We ran PET-OMAD-S (machine-learned potential) on Au in R-3m and found that its cell volume V (hexagonal axes) is 152.5 Å³, its number of atoms in the cell is 9 and its volume per atom is 16.95 Å³.

We ran DFT (LDA) on corundum-type rhodium(III) oxide and found that its cell volume V (hexagonal axes, 30 atoms) is 304.2 Å³.

When manganese orthotellurate in R-3 is calculated with DFT-HSE06, the cell volume V (hexagonal axes, 60 atoms) is 726.0 Å³.

We ran DFT-HSE06 on V2FePt9 in P4/mmm (remark: doubtful) and found that its cell volume V is 177.5 Å³ and its number of formula units Z is 1.

When Sr2CaPt3Si6 in C2/m is calculated with DFT-r2SCAN, the cell volume V is 484.8 Å³ and the number of atoms in the cell is 24.

When BaTl2Bi2Se2 in R-3m is calculated with r2SCAN+rVV10, the cell volume V (hexagonal axes, Z = 3) is 720.5 Å³ and the volume per atom is 34.31 Å³.

When Mg2CdZnO4 in P3m1 is calculated with MACE-MPA-0 (machine-learned potential), the cell volume V is 106.6 Å³ and the number of formula units Z is 1.

We ran DFT-PBEsol on Na3H3I2ClBr3 in Cm and found that its cell volume V (24 atoms) is 705.1 Å³ and its volume per atom is 29.38 Å³.

When CsCl-type NdTl is calculated with DFT-r2SCAN, the cell volume V is 58.68 Å³ and the number of formula units Z is 1.

We ran SevenNet-l3i5 (machine-learned potential) on Rb2MnSnS4 in I-42m and found that its cell volume V (16 atoms) is 451.1 Å³.

We ran DFT-r2SCAN on Cd4TeSe2S in P-42m and found that its cell volume V is 235.9 Å³, its number of formula units Z is 1 and its volume per atom is 29.49 Å³.

When Zr2NbN3 in P-3m1 is calculated with PET-OMat-S (machine-learned potential), the cell volume V (6 atoms) is 70.46 Å³.

We ran DFT-PBEsol on In2BiSe in R-3m and found that its cell volume V (hexagonal axes, 12 atoms) is 325.0 Å³.

We ran SevenNet-0 (machine-learned potential) on MoNiAl in P-6m2 and found that its cell volume V is 41.38 Å³ and its number of atoms in the cell is 3.

We ran DFT (LDA) on ScInGeSiO7 in P1 and found that its cell volume V is 130.4 Å³ and its number of formula units Z is 1.

When CoNi4Cu5 in P-6m2 is calculated with EAM (force field), the cell volume V is 115.2 Å³ and the number of formula units Z is 1.